First-principles data

1. Pd3Cu2Au4 (C2/m): r2SCAN Pd 4d electron count per atom (filled states) 9.5, occupied Pd 4d band center relative to the Fermi level -2.31 eV, Cu 3d electron count per atom (filled states) 9.8, occupied Cu 3d band center relative to the Fermi level -2.14 eV, Au 5d electron count per atom (filled states) 9.7, occupied Au 5d band center relative to the Fermi level -4.29 eV
2. Zr2CuIn3 (Cm): r2SCAN In 5p electron count per atom (filled states) 2.3, occupied In 5p band center relative to the Fermi level -3.17 eV
3. Ir2Cu (P-3m1): r2SCAN Ir 5d electron count per atom (filled states) 7.9, occupied Ir 5d band center relative to the Fermi level -3.75 eV, Cu 3d electron count per atom (filled states) 9.7, occupied Cu 3d band center relative to the Fermi level -2.90 eV
4. FePd6Sn (P4/mmm): r2SCAN Sn 5p electron count per atom (filled states) 2.4, occupied Sn 5p band center relative to the Fermi level -4.23 eV